Computed values

We ran r2SCAN+rVV10 on VSbO$_4$ [I4$_1$/amd, no. 141] and found that its unit cell volume is 320.6 Å³, its number of formula units Z is 4 and its volume per atom is 13.36 Å³.

When NaLiPtO3 [P21/m] is calculated with r2SCAN, the unit cell volume (Z = 2) is 133.3 Å³.

We ran PBEsol on ZrTiV$_3$Co [R3m, no. 160] and found that its unit cell volume (hexagonal axes) is 261.8 Å³ and its number of formula units Z is 3.

We ran PBE on YInAl$_2$O$_6$ [Imm2, no. 44] and found that its unit cell volume is 207.3 Å³, its number of atoms in the cell is 20 and its volume per atom is 10.37 Å³.

When Nb$_2$WSi$_2$ [P4/mbm, no. 127] is calculated with MACE-MPA-0 (machine-learned potential), the unit cell volume is 151.6 Å³, the number of atoms in the cell is 10 and the volume per atom is 15.16 Å³.

When Cs$_2$RbTlBr$_6$ [Fm$\bar{3}$m, no. 225] is calculated with r2SCAN+rVV10, the unit cell volume (Z = 4) is 1630 Å³ and the volume per atom is 40.75 Å³.

When CsZnTlF$_4$ [I4mm, no. 107] is calculated with WC, the unit cell volume (Z = 2) is 251.1 Å³ and the volume per atom is 17.94 Å³.

We ran HSE06 on Ga$_4$BSb$_5$ [R3m, no. 160] and found that its unit cell volume (hexagonal axes, Z = 3) is 799.7 Å³ and its volume per atom is 26.66 Å³.

We ran r2SCAN on Mg$_2$ZnCdTe$_4$ [I$\bar{4}$, no. 82] and found that its unit cell volume (16 atoms) is 523.8 Å³ and its volume per atom is 32.74 Å³.

When CdZnSSe [R3m, no. 160] is calculated with Stillinger-Weber (force field), the unit cell volume (hexagonal axes) is 285.8 Å³ and the number of formula units Z is 3.

We ran r2SCAN on Sr$_2$Ru$_2$O$_7$ [Fd$\bar{3}$m, no. 227] and found that its unit cell volume is 1138 Å³, its number of atoms in the cell is 88 and its volume per atom is 12.93 Å³.

When Ti2CuAu2 [I4/mmm] is calculated with r2SCAN, the unit cell volume (10 atoms) is 158.9 Å³.

When FeSnF$_4$ [P$\bar{1}$, no. 2] is calculated with r2SCAN+U, the unit cell volume (12 atoms) is 167.2 Å³.

We ran PBEsol on NbWIrCu [Pmm2, no. 25] and found that its unit cell volume is 58.39 Å³, its number of formula units Z is 1 and its volume per atom is 14.60 Å³.

We ran r2SCAN on ZnRu$_2$O$_6$ [P321, no. 150] and found that its unit cell volume is 275.4 Å³ and its number of atoms in the cell is 27.

We ran LDA+U on BiNbO4 [I41/amd] and found that its unit cell volume is 371.2 Å³, its number of atoms in the cell is 24 and its volume per atom is 15.47 Å³.

When Zr5Al3C2 [Cmcm] is calculated with r2SCAN, the unit cell volume is 692.0 Å³, the number of formula units Z is 4 and the volume per atom is 17.30 Å³.

When CuAl$_3$ [Cmmm, no. 65] is calculated with MACE-MPA-0 (machine-learned potential), the unit cell volume (8 atoms) is 120.1 Å³.

We ran r2SCAN+rVV10 on InGeSe$_3$ [P$\bar{3}$1m, no. 162] and found that its unit cell volume (10 atoms) is 256.1 Å³ and its volume per atom is 25.61 Å³.

When Zr$_4$C$_3$ [I4$_1$32, no. 214] is calculated with r2SCAN, the unit cell volume (Z = 8) is 841.7 Å³.

When Tl3CePu2S6 [C2/m] is calculated with r2SCAN+rVV10, the unit cell volume is 655.7 Å³ and the number of formula units Z is 2.

We ran PET-OMAD-S+D3(BJ) (machine-learned potential) on Li5F3Cl2 [R-3m] and found that its unit cell volume (hexagonal axes, 30 atoms) is 324.2 Å³.

We ran PBE on ZrTi2Si3O12 [P1] and found that its unit cell volume (Z = 1) is 307.1 Å³.

When LiTaCoAl [F$\bar{4}$3m, no. 216] is calculated with PBEsol, the unit cell volume (16 atoms) is 203.8 Å³.

When CeN [Fm$\bar{3}$m, no. 225] is calculated with MACE-MPA-0 (machine-learned potential), the unit cell volume is 128.4 Å³ and the number of atoms in the cell is 8.

We ran r2SCAN on NdZnAsO [P4/nmm, no. 129] and found that its unit cell volume is 147.5 Å³ and its number of atoms in the cell is 8.

We ran SCAN on Cd3Al [P4/mmm] and found that its unit cell volume is 80.61 Å³ and its number of atoms in the cell is 4.

When Cr$_3$MnGaIn [P4mm, no. 99] is calculated with PET-OMat-S (machine-learned potential), the unit cell volume is 80.73 Å³ and the number of atoms in the cell is 6.

When NaSi$_6$N$_4$ [Cc, no. 9] is calculated with r2SCAN, the unit cell volume (Z = 8) is 1219 Å³.

We ran PET-OMat-S (machine-learned potential) on KYSe$_2$ [R$\bar{3}$m, no. 166] and found that its unit cell volume (hexagonal axes, Z = 3) is 354.7 Å³.

When ZrMoO$_5$ [C2/c, no. 15] is calculated with r2SCAN, the unit cell volume (Z = 4) is 461.7 Å³ and the volume per atom is 16.49 Å³.

We ran LDA on Ba2TiSnO6 [Fm-3m] and found that its unit cell volume (Z = 4) is 514.9 Å³.